DFT results

r2SCAN meta-GGA gives LiBa<sub>3</sub>RuIrO<sub>9</sub> [#186] an E<sub>form</sub> of -2.10 eV/atom. r2SCAN meta-GGA gives Ca<sub>3</sub>In<sub>2</sub>Te<sub>4</sub> [#164] an E<sub>form</sub> of -1.36 eV/atom. r2SCAN meta-GGA predicts that YCuSb [P-6m2] has an E<sub>form</sub> of -0.85 eV/atom. PBE+D3 predicts that WAl<sub>4</sub> [#8] has an E<sub>form</sub> of -0.14 eV/atom.